According to DFT-r2SCAN, ZnHg2Cd2Se5 (space group R3m) has a minimum optical phonon frequency ω_min at the Γ point (imaginary modes negative) of 17.28 cm^-1.
According to optB88-vdW, IrMo (space group P4/mmm) (lattice parameters set to VIr values) has a minimum optical phonon frequency ω_min at the Γ point (imaginary modes negative) of 166.6 cm^-1.
At the MACE-MPA-0 (machine-learned potential) level, InLaH6 (space group R-3m) shows a minimum optical phonon frequency ω_min at the Γ point (imaginary modes negative) of 79.84 cm^-1.
According to HISS, L12 Pt3In (space group Pm-3m) has a minimum optical phonon frequency ω_min at the Γ point (imaginary modes negative) of 111.2 cm^-1.
At the DFT-r2SCAN level, WMg3As3 (space group Cmcm) shows a minimum optical phonon frequency ω_min at the Γ point (imaginary modes negative) of -77.92 cm^-1.
At the SevenNet-l3i5 (machine-learned potential) level, Co2Au2CuSb (space group P-6m2) shows a minimum optical phonon frequency ω_min at the Γ point (imaginary modes negative) of -97.56 cm^-1.
At the DFT (LDA) level, In3ScN4 (space group P-43m) shows a minimum optical phonon frequency ω_min at the Γ point (imaginary modes negative) of 114.7 cm^-1.
According to PET-OMat-S (machine-learned potential), B2 cobalt monosilicide (uniaxial strain ε = +0.5% along [001]) has a minimum optical phonon frequency ω_min at the Γ point (imaginary modes negative) of 264.9 cm^-1.